Computed values

We ran PBEsol on NbTaCo (Imma) and found that its B0 is 219 GPa.
When Nb3Bi2S6 (P63/mcm, #193) is calculated with r²SCAN, the B0 is 72 GPa.
We ran r²SCAN on WRe (Amm2) and found that its B0 is 349 GPa.
We ran LAK, Reuss's bound, as under hydrostatic pressure on O3-CoLiO2 and found that its B0 is 153 GPa. In the lab, it shows a bulk modulus of 149 GPa.
We ran r2SCAN+rVV10 on Ga2Se2S (Imm2, #44) and found that its B0 is 38 GPa.
We ran r²SCAN on In2Sc4O9 (P-3c1, #165) and found that its B0 is 185 GPa.
We ran r²SCAN on Sc3AsTe2 (C2/m) and found that its B0 is 72 GPa.
When La2Pd2Au3 (C2/m) is calculated with r²SCAN, the B0 is 101 GPa.
When Sc3GaO (P63/mmc) is calculated with r²SCAN, the B0 is 92 GPa.
When Rh9VTi2 (P-3m1, #164) is calculated with MACE-MPA-0 (machine-learned potential), the B0 is 236 GPa.
We ran r2SCAN+rVV10 on ScLa4Te5 (R-3m, #166) and found that its B0 is 62 GPa.
When orthorhombic BeSiN2 (Pna21) is calculated with rev-vdW-DF2, the B0 is 224 GPa.